DFT results

Crystal & Symmetry & Theory & Result \\
\hline
trigonal ZrTiCr$_4$ & P$\bar{3}$m1, trigonal & DFT-PBEsol & unit cell volume 165.6 Å³; number of formula units Z 2 \\
tetragonal MgZn$_2$Se$_3$ & I$\bar{4}$m2, tetragonal & DFT-PBEsol & unit cell volume 283.7 Å³; number of atoms in the cell 12 \\
Mg2Zn3S5 & I-4m2 & WC & unit cell volume 412.8 Å³; number of atoms in the cell 20; volume per atom 20.64 Å³ \\
monoclinic CaAuGaO$_4$ & C2/c, monoclinic & DFT-r2SCAN & unit cell volume 1740 Å³; number of formula units Z 20 \\
tetragonal Cu$_2$AgZn & P4/mmm, tetragonal & DFT (LDA) & unit cell volume 50.95 Å³; number of atoms in the cell 4 \\
Ti2Cu4Ni2B & I4/mmm & SevenNet-l3i5 (machine-learned potential) & unit cell volume (Z = 2) 217.6 Å³; volume per atom 12.09 Å³ \\
orthorhombic CaMn$_2$Ge$_2$ & Fmmm, orthorhombic & DFT-r2SCAN & unit cell volume 387.0 Å³; number of atoms in the cell 20 \\
trigonal Si$_2$CGe & P3m1, trigonal & GFN1-xTB (tight binding) & unit cell volume 66.45 Å³; number of atoms in the cell 4; volume per atom 16.61 Å³ \\
hexagonal TaRuN$_2$ & P$\bar{6}$, hexagonal & DFT-PBEsol & unit cell volume 129.7 Å³; number of formula units Z 3 \\
TiNi6Cd & P4/mmm & DFT-r2SCAN & unit cell volume 95.61 Å³; number of atoms in the cell 8 \\
triclinic Mg$_6$S$_3$OSe$_2$ & P1, triclinic & DFT-PBEsol & unit cell volume (12 atoms) 255.8 Å³ \\
BaCaZrSnO6 & F-43m & DFT-r2SCAN & unit cell volume (Z = 4) 558.0 Å³ \\